Calculated properties

triclinic ZrBa₄N₄ (No. 2) was studied in r2SCAN, where its unit cell volume (Z = 2) equals 406.3 Å³ and its volume per atom equals 22.57 Å³.

Within r²SCAN0, ZnB12O14(OH)10 (P21/c) is found to have a unit cell volume (Z = 2) of 826.3 Å³.

orthorhombic AgNiY₂Mg (No. 65) was studied in PBEsol, where its unit cell volume equals 430.2 Å³ and its number of formula units Z equals 4.

HgMgSe2 (I-42d) was studied in r2SCAN, where its unit cell volume (16 atoms) equals 447.1 Å³ and its volume per atom equals 27.94 Å³.

Within vdW-DF-C09, tetragonal Ag₂BC₂ (No. 139) is found to have a unit cell volume of 123.3 Å³, a number of formula units Z of 2 and a volume per atom of 12.33 Å³.

C15 Ir₂Ca (No. 227) was studied in PBE, where its unit cell volume (Z = 8) equals 437.3 Å³ and its volume per atom equals 18.22 Å³.

rhombohedral ordered ZnSe₀.₅Te₀.₅ (No. 160) was studied in MS2, where its unit cell volume (hexagonal axes, 12 atoms) equals 302.5 Å³.

Within PET-MAD-S 1.6 (machine-learned potential), rhombohedral Cu₅S₄Se (No. 160) is found to have a unit cell volume (hexagonal axes) of 533.3 Å³ and a number of formula units Z of 3.